First-principles data

- Fe2CoGe (P4/mmm): MACE-MPA-0 (machine-learned potential) unit cell volume (4 atoms) 47.59 Å³, volume per atom 11.90 Å³
- full-Heusler Pd2MnSn: DFT-PBEsol unit cell volume 252.5 Å³, number of formula units Z 4
- Be2C (Fm-3m): DFT (r2SCAN) unit cell volume (Z = 4) 81.00 Å³
- Y3Pd2 intermetallic (R-3): r²SCAN+rVV10 unit cell volume (hexagonal axes, Z = 9) 1089 Å³, volume per atom 24.21 Å³
- delta-LiAlO2: PET-OMat-S (machine-learned potential) unit cell volume 128.4 Å³, number of formula units Z 4, volume per atom 8.025 Å³
- calcium magnesium arsenide CaMg2As2 (C2/m): DFT-PBE unit cell volume 236.9 Å³, number of atoms in the cell 10, volume per atom 23.69 Å³
- BaSrCoPdN (Imma): SevenNet-0 (machine-learned potential) unit cell volume (Z = 4) 448.8 Å³
- CdGeSe2 (P-6m2): rVV10 unit cell volume (Z = 2) 252.3 Å³